DFT results

We ran r²SCAN on NbRhZn2 [F-43m] and found that its electronic density of states at the Fermi level N(E_F) is 0.067 per eV per atom. When δ-TiN is calculated with GGA-PBEsol, the net spin moment is 0.0 μB per atom. When Y8CP3S4 [R-3m] is calculated with r²SCAN, the bare conduction-electron plasma energy E_p is 4.34 eV, the unscreened plasma energy (minimum over polarisation directions) is 4.11 eV, the position of the lowest plasmon resonance is 1.58 eV, the width of the transparent window on the high-energy side of the plasmon is 0.00 eV, the percentage of solar radiation absorbed by an opaque slab is 58 % and the VLT (10 nm film) is 65 %. We ran r²SCAN+rVV10 on CrZr3Se8 [R-3m] (remark: metallic, and in good metals electrons carry most of the heat) and found that its B/G is 2.71, its longitudinal sound velocity v_L is 3.10 km s⁻¹, its transverse sound velocity is 1.54 km s⁻¹, its v_m is 1.73 km s⁻¹, its Debye temperature θ_D is 176 K and its lower limit of lattice thermal conductivity is 0.40 W m-1 K-1. When Pt2PdMn3 [P3m1] (no spin) is calculated with vdW-DF-C09 (remark: doubtful: it includes the strain energy of another functional's geometry), the total energy relative to the ferromagnetically initialized calculation is 13.27 meV per Mn atom. When BaPd4B [P6/mmm] is calculated with r²SCAN, the C11 is 181 GPa, the C12 is 86.2 GPa, the C13 is 75.4 GPa, the C33 is 207 GPa and the C44 is 37.8 GPa. We ran r²SCAN+U on K2BaUF8 [I-4m2] and found that its energy separation between the spin-up and spin-down valence band maxima is 3.20 eV and its opposite-spin CBM relative to the overall CBM is 1.08 eV. We ran r²SCAN on Bi2NiCoO6 [P21/c] and found that its size of the spin moment per nickel atom with spin-orbit interaction included is 1.52 Bohr magnetons and its total spin moment M_spin with spin–orbit coupling (SOC) is 1.29 μB per formula unit. We ran r²SCAN on Ag2InBS4 [I-4] (+1% biaxial strain in the (001) plane) (remark: without LO-TO splitting) and found that its top zone-centre optical mode is 594 cm⁻¹. When Ca2La2MgTi3O12 [P1] is calculated with r²SCAN (remark: signs depend on the cell's orientation), the linear electrooptic coefficient r11 (ionic term) is 47.9 pm/V, the linear electrooptic coefficient r12 (ionic term) is -21.5 pm/V, the linear electrooptic coefficient r22 (ionic term) is 15.6 pm/V, the linear electrooptic coefficient r62 (ionic term) is 10.5 pm/V, the linear electrooptic coefficient r31 (ionic term) is 10.0 pm/V and the linear electrooptic coefficient r42 (ionic term) is 4.29 pm/V. We ran r²SCAN on SrMg2Cd4 [I4/mmm] and found that its Sr 4d partial density of states at the Fermi level per eV per Sr atom is 0.42 and its Cd 4d partial density of states at the Fermi level per eV per Cd atom is 0.004. We ran r²SCAN+D3(BJ) on a neutral tantalum-on-platinum antisite (next to 3 S and 3 Se) in TaPt2S2Se4 [P3m1] (36-atom cell) and found that its average outward displacement of the defect's nearest neighbors is 0.072 Å and its largest atomic shift in the host crystal is 0.102 Å.